r2SCAN meta-GGA gives ordered Cd0.5Zn0.5O in I-42d (temperature: 300) a lattice thermal conductivity along c at 300 K by the Boltzmann equation in r2SCAN of 9.76 W/(m K) and a rise in the lattice thermal conductivity in r2SCAN at 300 K with one isotope of each element of 3.8 %.